First-principles data

Q: What does PBEsol give for ZnMg₅SSe₅ in R3?
A: The volume of the conventional unit cell (hexagonal axes, Z = 3) is 896.1 Å³.

Task: estimate the r²SCAN result for Ga₂V₅C₃ in R3̄m.
Answer: unit-cell volume (hexagonal axes, Z = 3) 336.0 Å³ and volume per atom 11.20 Å³

Q: What does r²SCAN give for AgNa₂CsO₂ in I4/mmm?
A: The unit cell volume is 227.6 Å³ and the number of formula units Z is 2.

Q: What does r2SCAN+rVV10 give for VMoSSe₃ in P3m1?
A: The unit cell volume (6 atoms) is 117.6 Å³.

Q: What does r²SCAN give for Bi₂YbO₄I in P4/mmm?
A: The unit cell volume (Z = 1) is 145.9 Å³.

Q: What does PBEsol give for RhCo₇Cr in Imm2 (remark: doubtful)?
A: The volume of the unit cell is 193.0 Å³ and the number of atoms in the cell is 18.

Q: What does r²SCAN give for Co₂SbAs in P6̄m2?
A: The cell volume (4 atoms) is 60.08 Å³.

Task: estimate the r2SCAN+rVV10 result for Sn₂CuSb₃ in Cc.
Answer: unit-cell volume 749.8 Å³, number of formula units Z 4 and volume per atom 31.24 Å³

Task: estimate the HSE06 result for Al₃RhIr₂ in Cmmm.
Answer: cell volume V 158.6 Å³ and number of atoms in the cell 12

Q: What does PET-MAD-S 1.6 (machine-learned potential) give for Li₈Au in I4/mmm?
A: The unit cell volume is 323.5 Å³ and the number of atoms in the cell is 18.

Task: estimate the r²SCAN result for Pd₆Ge₂Si in P6̄.
Answer: volume of the conventional unit cell 133.3 Å³ and number of formula units Z 1

Task: estimate the rVV10 result for NbBiCa₂O₆ in Pmm2.
Answer: cell volume V (10 atoms) 168.3 Å³

Q: What does HSE06 give for AgCo₄Nb in F4̄3m (remark: doubtful)?
A: The unit cell volume is 331.5 Å³ and the number of atoms in the cell is 24.

Task: estimate the PET-OMAD-S (machine-learned potential) result for Al₃Ga₂InAs₄P₂ in P1.
Answer: volume of the conventional unit cell 546.7 Å³ and number of atoms in the cell 24

Task: estimate the PBE result for TaV3O8 in Cmmm.
Answer: cell volume 252.8 Å³ and number of formula units Z 2

Task: estimate the vdW-DF result for chromium sulfide chloride in Pmmn.
Answer: unit cell volume 130.7 Å³ and number of formula units Z 2

Q: What does PET-MAD-S 1.6 (machine-learned potential) give for orthorhombic TiLa₂O₅?
A: The unit cell volume (32 atoms) is 495.2 Å³.

Q: What does r²SCAN give for AgRb₃F₆ in P2₁/c?
A: The unit cell volume is 392.0 Å³, the number of formula units Z is 2 and the volume per atom is 19.60 Å³.

Task: estimate the MACE-MPA-0+D3(BJ) (machine-learned potential) result for SnHfSr₂O₆ in P4/mmm.
Answer: volume of the unit cell (Z = 1) 137.5 Å³

Q: What does r²SCAN give for Zn₃Pd₂Sr in P6/mmm?
A: The unit-cell volume (6 atoms) is 109.9 Å³.

Q: What does MACE-MPA-0 (machine-learned potential) give for AuMg₂Sr in Cmcm?
A: The unit cell volume is 426.7 Å³ and the number of atoms in the cell is 16.

Task: estimate the PBE result for rutile tungsten dioxide.
Answer: cell volume V (Z = 2) 67.76 Å³

Task: estimate the r2SCAN+rVV10 result for BiCs₂F₇ in Fmm2.
Answer: volume of the unit cell 932.8 Å³ and number of formula units Z 4

Q: What does PBEsol give for AuCaAs in I4₁md?
A: The cell volume is 270.1 Å³ and the number of formula units Z is 4.

Q: What does r²SCAN give for Al₃PtV₁₂ in Pmmm?
A: The conventional cell volume is 219.4 Å³ and the number of formula units Z is 1.

Q: What does PET-MAD-S 1.6 (machine-learned potential) give for Ga₂InAl₅P₂As₆ in Pm?
A: The cell volume V (16 atoms) is 366.2 Å³.

Task: estimate the PBEsol result for InNiLa₂Mg in P4/mmm.
Answer: unit cell volume 135.3 Å³ and number of formula units Z 1

Task: estimate the r2SCAN+rVV10 result for Sr2SnGeSe5 in Cmc21.
Answer: volume of the unit cell (36 atoms) 981.4 Å³

Q: What does PBE give for Hg₂SeTe in P4̄m2?
A: The volume of the unit cell (4 atoms) is 134.5 Å³.

Task: estimate the r²SCAN result for BaZnSb2O5 in P21/c.
Answer: unit cell volume 735.5 Å³ and number of atoms in the cell 36

Q: What does r²SCAN give for MoTa₂ in Fmmm?
A: The conventional cell volume (12 atoms) is 206.5 Å³ and the volume per atom is 17.21 Å³.

Q: What does HISS give for FrHPo in Amm2?
A: The cell volume V (Z = 4) is 463.2 Å³ and the volume per atom is 38.60 Å³.